DFT results

With DFT (r2SCAN), we obtain for TiSnGeO₆ (space group P3̄1c) a K/μ of 1.94, a longitudinal sound velocity of 8.00 km/s, a sound velocity v_T (shear mode) of 4.42 km/s, a Debye sound velocity v_D of 4.92 km/s, a θ_D of 670 K and a lower limit of lattice thermal conductivity of 2.0 W/(m·K).
With DFT (r2SCAN), we obtain for La₃RhIn₃Ge₂ (space group P6̄2m) (remark: metallic, and in good metals electrons carry most of the heat) a K/μ of 1.58, a longitudinal sound velocity of 4.25 km/s, a sound velocity v_T (shear mode) of 2.49 km/s, a Debye sound velocity v_D of 2.76 km/s, a θ_D of 283 K and a lower limit of lattice thermal conductivity of 0.61 W/(m·K).